DFT results

formula; symmetry; theory; effective mass of electrons [m0]
In2Mg2Se3Te2; No. 164; rev-vdW-DF2; 0.27